Calculated properties

r2SCAN + spin-orbit coupling run on Au2Pd3Mn2 (C2/m) finished: orbital moment μL of Au for b-axis magnetisation = 0.006 μ_B
r2SCAN + spin-orbit coupling run on Cr2MoV (F-43m) finished: V orbital moment for magnetization along the a axis = -0.019 μ_B, Mo orbital moment for magnetization along the a axis = -0.009 μ_B
r2SCAN + spin-orbit coupling run on CoSr2SbN (P4/mmm) finished: m_orb(Co) for M ∥ c = 0.067 μ_B, Co orbital moment for magnetization along the a axis = 0.068 μ_B
r2SCAN + spin-orbit coupling run on TiCrBiO6 (P4_2nm) finished: m_orb(Cr) for M ∥ c = -0.029 μ_B, Cr orbital moment for magnetization along the a axis = -0.030 μ_B
r2SCAN + spin-orbit coupling run on AuAgPdFe (P4mm) finished: m_orb(Au) for M ∥ c = 0.019 μ_B, Au orbital moment for magnetization along the a axis = 0.029 μ_B
r2SCAN + spin-orbit coupling run on Fe5VHf4 (P4/mmm) finished: m_orb(V) for M ∥ c = -0.023 μ_B, orbital magnetic moment of vanadium with spins along [110] = -0.034 μ_B
r2SCAN + spin-orbit coupling run on Cu7Co (Fm-3m) finished: m_orb(Co) for M ∥ c = 0.071 μ_B, Co orbital moment for magnetization along the a axis = 0.071 μ_B
r2SCAN + spin-orbit coupling run on ZnCoY2C (P4/mmm) finished: m_orb(Co) for M ∥ c = 0.061 μ_B, Co orbital moment for magnetization along the a axis = 0.042 μ_B
r2SCAN + spin-orbit coupling run on RhNiCoCr (Pmmm) finished: m_orb(Ni) for M ∥ c = 0.024 μ_B
r2SCAN + spin-orbit coupling run on AlCoV (Cmcm) finished: V orbital moment for magnetization along the a axis = 0.000 μ_B, m_orb(V) for M ∥ c = -0.002 μ_B
r2SCAN + spin-orbit coupling run on PtFe2 (Immm) finished: Pt orbital moment for magnetization along the a axis = 0.100 μ_B
r2SCAN + spin-orbit coupling run on RuCrVGe (F-43m) finished: V orbital moment for magnetization along the a axis = -0.007 μ_B, Cr orbital moment for magnetization along the a axis = 0.009 μ_B, Ru orbital moment for magnetization along the a axis = 0.014 μ_B
r2SCAN + spin-orbit coupling run on Ni2Rh4Sn2B (I4/mmm) finished: m_orb(Ni) for M ∥ c = 0.018 μ_B, m_orb(Rh) for M ∥ c = 0.004 μ_B, Rh orbital moment for magnetization along the a axis = 0.004 μ_B
r2SCAN + spin-orbit coupling run on SnMnRu2 (P4/mmm) finished: m_orb(Ru) for M ∥ c = 0.031 μ_B
r2SCAN + spin-orbit coupling run on InPt6V (P4/mmm) finished: m_orb(V) for M ∥ c = 0.069 μ_B, V orbital moment for magnetization along the a axis = 0.048 μ_B
r2SCAN + spin-orbit coupling run on PtNiCoFe (Pmmm) finished: orbital moment μL of Pt for b-axis magnetisation = 0.080 μ_B
r2SCAN + spin-orbit coupling run on Ni4MnMg (F-43m) finished: Mn orbital moment for magnetization along the a axis = 0.006 μ_B, Ni orbital moment for magnetization along the a axis = 0.040 μ_B
r2SCAN + spin-orbit coupling run on VCrO3 (R-3) finished: m_orb(Cr) for M ∥ c = -0.024 μ_B, m_orb(V) for M ∥ c = -0.024 μ_B, Cr orbital moment for magnetization along the a axis = -0.023 μ_B, V orbital moment for magnetization along the a axis = -0.032 μ_B
r2SCAN + spin-orbit coupling run on CuCo6La12 (Im-3) finished: m_orb(La) for M ∥ c = -0.003 μ_B, m_orb(Co) for M ∥ c = 0.038 μ_B, La orbital moment for magnetization along the a axis = -0.002 μ_B, Co orbital moment for magnetization along the a axis = 0.038 μ_B
r2SCAN + spin-orbit coupling run on Pt5Pd2Co (I4/mmm) finished: Co orbital magnetic moment (spin quantization axis along [0 1 0.06]) = 0.014 μ_B, Pd orbital magnetic moment (spin quantization axis along [0 1 0.06]) = 0.000 μ_B, Co orbital moment for magnetization along the a axis = 0.023 μ_B, Pd orbital moment for magnetization along the a axis = 0.003 μ_B
r2SCAN + spin-orbit coupling run on Ag3Pd4Mn (I4/mmm) finished: m_orb(Pd) for M ∥ c = 0.008 μ_B, Pd orbital moment for magnetization along the a axis = 0.007 μ_B
r2SCAN + spin-orbit coupling run on IrNiMnNb (Pmmm) finished: Nb orbital moment for magnetization along the a axis = -0.011 μ_B, Ni orbital moment for magnetization along the a axis = 0.002 μ_B, m_orb(Nb) for M ∥ c = -0.017 μ_B, m_orb(Mn) for M ∥ c = 0.028 μ_B
r2SCAN + spin-orbit coupling run on CoNa3F7 (Cm) finished: orbital magnetic moment of cobalt with spins along [4 0 −3] = 0.002 μ_B, Co orbital magnetic moment (spin quantization axis along [0.60 0 1]) = 0.047 μ_B
r2SCAN + spin-orbit coupling run on C6H4CuN6O2 (P2_1/m) finished: Cu orbital magnetic moment (spin quantization axis along [1 0 −0.49]) = 0.021 μ_B, orbital moment μL of Cu for b-axis magnetisation = 0.024 μ_B
r2SCAN + spin-orbit coupling run on Ni2Co (I4/mmm) finished: m_orb(Co) for M ∥ c = 0.083 μ_B, m_orb(Ni) for M ∥ c = 0.046 μ_B, Co orbital moment for magnetization along the a axis = 0.066 μ_B, Ni orbital moment for magnetization along the a axis = 0.041 μ_B